First-principles data

Na2InPb [F-43m] was studied in DFT-PBEsol, where its lowest optical phonon at the zone centre (negative if imaginary) equals 69.97 cm⁻¹.
Within DFT-PBEsol, PbSnO₃ (lead metastannate) [#12] is found to have a lowest optical phonon at the zone centre (negative if imaginary) of 39.27 cm⁻¹.
Within GAM, K₃HCl₂ [#164] is found to have a lowest optical phonon at the zone centre (negative if imaginary) of 58.52 cm⁻¹, a mean electronic relative permittivity of 2.355, a long-wavelength refractive index (mean over directions) of 1.535 and a birefringence (extraordinary less ordinary index) of -0.005.
Within DFT-PBEsol, CsCuC2 [P42/mmc] (+1.5% uniaxial strain along [110], other dimensions held) is found to have a lowest optical phonon at the zone centre (negative if imaginary) of 28.49 cm⁻¹, a mean electronic relative permittivity of 3.713 and a long-wavelength refractive index (mean over directions) of 1.927.
Within rVV10, ZrCl₃Br [#31] is found to have a lowest optical phonon at the zone centre (negative if imaginary) of 35.10 cm⁻¹.
Ga₃Co₄Ge [#123] (uniaxial strain ∥ [110]: -0.5%) was studied in DFT-PBEsol, where its lowest optical phonon at the zone centre (negative if imaginary) equals 75.60 cm⁻¹.
CaPbF₆ (calcium hexafluoroplumbate) [#225] (external pressure of 4 GPa) was studied in DFT-r2SCAN, where its lowest optical phonon at the zone centre (negative if imaginary) equals -81.56 cm⁻¹, its mean electronic relative permittivity equals 1.996, its long-wavelength refractive index (mean over directions) equals 1.413 and its birefringence (extraordinary less ordinary index) equals 0.000.
Within DFT-PBEsol, HgCd₃S₃Se [#160] is found to have a lowest optical phonon at the zone centre (negative if imaginary) of 32.88 cm⁻¹, a mean lattice thermal conductivity at 300 K of 3.061 W/(m K), a lattice thermal conductivity across the c axis at 300 K of 2.942 W/(m K), a lattice thermal conductivity along the c axis at 300 K of 3.297 W/(m K) and a mean lattice thermal conductivity at 300 K with a single isotope of each element of 3.096 W/(m K).
Within DFT-r2SCAN, InTiHf₃ [#44] (ε = +3% along [100], all other strain components zero) is found to have a lowest optical phonon at the zone centre (negative if imaginary) of 50.82 cm⁻¹.
ZrPt₂S₄Te₂ [#156] (same cell size and shape as Hf₂ZrS₄Te₂) was studied in r²SCAN+rVV10, where its lowest optical phonon at the zone centre (negative if imaginary) equals 10.34 cm⁻¹.
Na4AgI5 [Immm] was studied in DFT-HSE06, where its lowest optical phonon at the zone centre (negative if imaginary) equals -26.48 cm⁻¹.
Within r²SCAN+D3(BJ), P₂Sb₂S₃ [#166] is found to have a lowest optical phonon at the zone centre (negative if imaginary) of -132.0 cm⁻¹.
Within DFT-PBEsol, TiSiC₂ [#8] is found to have a lowest optical phonon at the zone centre (negative if imaginary) of 142.6 cm⁻¹.
CdZn3Hg2S5Se [Cm] was studied in DFT-PBEsol, where its lowest optical phonon at the zone centre (negative if imaginary) equals 16.79 cm⁻¹.
TiZr₂HfO₈ [#6] was studied in DFT-r2SCAN, where its lowest optical phonon at the zone centre (negative if imaginary) equals 15.39 cm⁻¹, its mean electronic relative permittivity equals 3.185 and its long-wavelength refractive index (mean over directions) equals 1.785.
ScRuSn5 [P4/mmm] was studied in PET-OMat-S (machine-learned potential), where its lowest optical phonon at the zone centre (negative if imaginary) equals -40.14 cm⁻¹.
Within PET-MAD-S 1.6 (machine-learned potential), RhLiNa₂H₆ [#164] (-1.6% (0001) biaxial strain) is found to have a lowest optical phonon at the zone centre (negative if imaginary) of 135.8 cm⁻¹.
Within PET-OMAD-S (machine-learned potential), CsNaCdS2 [I-4m2] is found to have a lowest optical phonon at the zone centre (negative if imaginary) of 41.22 cm⁻¹.
MgHgTe2 [P-4m2] (-0.5% biaxial strain in the (001) plane) was studied in PET-OMat-S+D3(BJ) (machine-learned potential), where its lowest optical phonon at the zone centre (negative if imaginary) equals 22.92 cm⁻¹.
Within MACE-MPA-0+D3(BJ) (machine-learned potential), C₇H₁₀O₅ [#1] (external pressure of 2 GPa) (remark: doubtful: it relaxed to a cell whose proportions differ from the given one's by over 8%) is found to have a lowest optical phonon at the zone centre (negative if imaginary) of 88.68 cm⁻¹.
OsRuFe2P8 [C2/m] (-1% uniaxial strain along [001]) was studied in DFT-PBEsol, where its lowest optical phonon at the zone centre (negative if imaginary) equals 125.9 cm⁻¹.
Within DFT-PBEsol, TiLi₂K₂Se₄ [#12] is found to have a lowest optical phonon at the zone centre (negative if imaginary) of -167.5 cm⁻¹.
Within DFT-PBEsol, AlIn₅As₂Sb₄ [#156] (+2% (0001) biaxial strain, out-of-plane dimension fixed) is found to have a lowest optical phonon at the zone centre (negative if imaginary) of 23.95 cm⁻¹.
Within DFT-HSE06, Sc₂O [#164] is found to have a lowest optical phonon at the zone centre (negative if imaginary) of 186.8 cm⁻¹.